Calculated properties

DFT (r2SCAN) gives rubidium bismuth chromium oxide (RbBiCr2O8) (No. 52) an electron effective mass of 1.80 mₑ.
DFT (r2SCAN) predicts that Ag2HgGeS4 (Pna21) has a volume of 23 Å3/atom.
DFT (r2SCAN) gives Er3Si3O10F (No. 14) an electron effective mass of 0.49 mₑ.
r²SCAN + SOC predicts that n-type carriers in AuSiP (No. 160) (remark: The undoped crystal's own electrons and holes change the coefficient by 10 μV/K or more up to 10¹⁸ per cm³ at 900 K, and the second set's often at heavier doping and lower temperature too. Those values hang on the gap, and on giving electrons and holes the same relaxation time. r2SCAN usually makes a gap too narrow. HSE06 gives these bands a gap of 1.34 eV) has a Seebeck coefficient α for a doping density of 1e+18/cm³ at room temperature of -373 uV/K, a Seebeck coefficient α for a doping density of 1e+19/cm³ at room temperature of -192 uV/K and a Seebeck coefficient α for a doping density of 1e+20/cm³ at room temperature of -76 uV/K.
hybrid DFT (HSE06) predicts that a Si atom occupying a Sn lattice site in In-Sn compound In7Sn2 (No. 162) (1 in every 6 substituted) (remark: doubtful: it includes the strain energy of another functional's geometry) has a substitution energy of 1.1 eV.
hybrid DFT (HSE06) gives a neutral Hg vacancy defect (site 5 of 5) in mercury zinc telluride (Hg5ZnTe6) (No. 156) (48-atom supercell) (remark: doubtful: the run may have ended in a false, metastable or unconverged electronic or spin state) a calculated maximum gap around the Fermi energy of 0.223 eV, a calculated occupied-unoccupied gap of 0.000 eV, a M_tot per cell of 0.499 Bohr magnetons and a max. atomic spin moment ms of 0.032 Bohr magnetons.
r²SCAN+rVV10 gives BaF2(111) on a Bi2In4S9(001) substrate a separation work of 0.51 J m-2, a minimum interfacial distance of 2.14 Å and a dipole-induced potential shift at the interface of -1.24 eV.
DFT (r2SCAN) predicts that the Ti-Nb-V-Zn compound TiNbVZn (No. 99) has an orbital-resolved DOS at EF for Ti 3d (eV⁻¹ per Ti atom) of 1.09, an orbital-resolved DOS at EF for Nb 4d (eV⁻¹ per Nb atom) of 0.95, an orbital-resolved DOS at EF for V 3d (eV⁻¹ per V atom) of 1.34 and an orbital-resolved DOS at EF for Zn 3d (eV⁻¹ per Zn atom) of 0.020.
DFT (r2SCAN) gives half-Heusler VRuSb (temp. 600 K) a cubic anharmonic force as a percentage of the harmonic force at classical thermal displacements of 20, a percentage contribution of four-phonon processes to the scattering of heat-carrying phonons of 12 and a coherences' conductivity κC as a percentage of total lattice thermal conductivity of 2.
r²SCAN0 predicts that ordered InAs0.25P0.25Sb0.5 (No. 8) (shear strain of +3.6% between the [010] and [100] directions) (remark: doubtful: the step to a band edge, which was taken from another method's bands, may not hold here) has a calculated energy gap of 1.2 eV.
DFT (r2SCAN) gives pseudobrookite-type Ga2TiO5 a NN Ti–O separation of 1.85 Å and a NN Ga–O separation of 1.90 Å.
DFT (r2SCAN) predicts that the Sr-Ni-Cu-Al compound Sr2NiCuAl4 (No. 38) has a NN Ni–Al separation of 2.45 Å, a NN Cu–Al separation of 2.50 Å, a NN Sr–Ni separation of 3.07 Å and a NN Sr–Cu separation of 3.13 Å.